Computed values

compound  symmetry  method  hyperbolic window width [eV]  average interband ε₂ between 800 and 2500 nm
tetragonal Ta-Nb-Mn compound Ta2Nb2Mn  I4/mmm, tetragonal  r2SCAN meta-GGA  0.00  39
orthorhombic Mg-Pd-Zn compound Mg2PdZn  Cmcm, orthorhombic  r2SCAN meta-GGA  0.00  36
Ca2PtAg  P21/m  r2SCAN meta-GGA  0.00  19
orthorhombic Sr3Ir4Si4 (strontium iridium silicide)  Immm, orthorhombic  r2SCAN meta-GGA  0.00  33
hexagonal Ce-Ni compound CeNi5  P6/mmm, hexagonal  r2SCAN meta-GGA  0.00  59
ScMg5  Cmmm  r2SCAN meta-GGA  0.00  45
hexagonal Zr5Sb4 (zirconium antimonide)  P63/mcm, hexagonal  r2SCAN meta-GGA  0.00  42
rhombohedral Zn-Ga-Al compound ZnGa12Al6  R-3, rhombohedral  r2SCAN meta-GGA  0.00  137
hexagonal IrCeGeH  P-6m2, hexagonal  r2SCAN meta-GGA  0.00  31
tetragonal Sc-Mg-Au compound Sc4MgAu5  P4/mmm, tetragonal  r2SCAN meta-GGA  0.00  24
orthorhombic Li2NbO3 (lithium niobium oxide)  Immm, orthorhombic  r2SCAN meta-GGA  1.96  0.07
rhombohedral Y-Cu-Zn compound YCuZn6  R-3m, rhombohedral  r2SCAN meta-GGA  0.00  55
monoclinic Pd-Au compound Pd3Au8  C2/m, monoclinic  r2SCAN meta-GGA  0.00  26
LaAuIn4  Cmcm  r2SCAN meta-GGA  0.00  55
orthorhombic Mg-Cu-Al compound MgCuAl  Cmcm, orthorhombic  r2SCAN meta-GGA  0.00  37
tetragonal Cu9Ga2Ge (copper gallium germanide)  P4/mmm, tetragonal  r2SCAN meta-GGA  0.00  25
orthorhombic ZrNi5Si2 (zirconium nickel silicide)  Immm, orthorhombic  r2SCAN meta-GGA  0.00  43
Ba2PdSn  R3m  r2SCAN+rVV10  0.00  23
orthorhombic Cu4Si (copper silicide)  Imma, orthorhombic  r2SCAN meta-GGA  0.00  26
Os3AlSi2  P4/mmm  r2SCAN meta-GGA  0.00  5.1
hexagonal Ca-La-Ag compound CaLa2Ag6  P6/mmm, hexagonal  r2SCAN meta-GGA  0.00  38
orthorhombic Y-Ru-Au-Al compound Y2RuAuAl4  Amm2, orthorhombic  r2SCAN meta-GGA  0.00  31
BaCa5Zn6  Cmmm  r2SCAN meta-GGA  0.00  27
SrAuZn  C2/m  r2SCAN meta-GGA  0.00  29
orthorhombic Y-Pd-Sn compound Y2PdSn6  Cmmm, orthorhombic  r2SCAN meta-GGA  0.00  41
rhombohedral Ba-Pt-Al compound BaPtAl2  R-3m, rhombohedral  r2SCAN meta-GGA  0.30  20
tetragonal Zr-Ir-Zn compound Zr4IrZn  I422, tetragonal  r2SCAN meta-GGA  0.00  64
Sr4RhGa3  Pmm2  r2SCAN meta-GGA  0.00  26
tetragonal Rh-Cu-Zn compound Rh3CuZn4  I4/mmm, tetragonal  r2SCAN meta-GGA  0.00  27
monoclinic Zn-Ga-Sn compound Zn11GaSn  C2/m, monoclinic  r2SCAN meta-GGA  0.00  127
monoclinic Pt-Ag compound Pt7Ag4  C2/m, monoclinic  r2SCAN meta-GGA  0.00  67
monoclinic Ag-In-Sn compound Ag7In2Sn2  C2/m, monoclinic  r2SCAN meta-GGA  0.00  58